Calculated properties

Q: What does r²SCAN give for the (111) surface plane of L21 Pd2TiAl (top layer a half-occupied layer of Al, then Pd)?
A: The surface energy σ is 1.77 J/m².

Task: estimate the r²SCAN result for the (411) surface plane of brownmillerite-type Ca2MnGaO5 in Ima2.
Answer: surface energy σ 1.34 J/m²

Q: What does r²SCAN give for the (110) surface plane of YScInAl intermetallic in F-43m (5.0 Å film)?
A: The surface energy σ is 1.05 J/m².

Task: estimate the EAM (force field) result for the (10-10) surface plane of TaCo intermetallic in P6_3/mmc (12.9 Å film).
Answer: surface energy σ 2.04 J/m²

Q: What does GGA-PBEsol give for the (100) surface plane of Mg2SSe in Pmmn (9.4 Å film)?
A: The surface energy σ is 0.94 J/m².

Task: estimate the GGA-PBEsol result for the (100) surface plane of IrPd3 intermetallic in I4/mmm (3.9 Å film).
Answer: surface energy σ 2.12 J/m²

Q: What does r²SCAN give for the (021) surface plane of indium aluminum telluride (InAlTe3) in Cc?
A: The surface energy σ is 0.37 J/m².

Q: What does GGA-PBEsol give for the (110) surface plane of PtAu3 intermetallic in Pmmm (7.0 Å film)?
A: The surface energy σ is 1.19 J/m².

Task: estimate the r²SCAN result for the (100) surface plane of bismuth copper platinum sulfide (BiCuPtS3) in P2_12_12_1 (top layer Bi, then Cu, 3 S, Bi, 2 Pt, Cu and 3 S).
Answer: surface energy σ 0.60 J/m²

Task: estimate the MACE-MPA-0 (machine-learned potential) result for the (100) surface plane of Ir2Co intermetallic in C2/m (4.7 Å film).
Answer: surface energy σ 2.91 J/m²

Q: What does GGA-PBEsol give for the (110) surface plane of MgYAuCu intermetallic in F-43m (4.7 Å film)?
A: The surface energy σ is 1.12 J/m².

Task: estimate the r²SCAN result for the (111) surface plane of NaCl-type PaN (top layer a half-occupied layer of N, then Pa).
Answer: surface energy σ 2.24 J/m²

Q: What does GGA-PBEsol give for the (111) surface of SrLaAu3 in Cmcm?
A: The surface energy σ is 0.76 J/m².

Q: What does r²SCAN give for the (130) surface plane of tantalum osmium silicide (Ta11OsSi24) in C2?
A: The surface energy σ is 2.19 J/m².

Q: What does r²SCAN give for the (100) surface plane of NiPt intermetallic in C2/m (top layer Ni, then Pt)?
A: The surface energy σ is 1.75 J/m².

Q: What does r²SCAN give for the (110) surface plane of BaSrScTaO6 in I-4?
A: The surface energy σ is 1.23 J/m².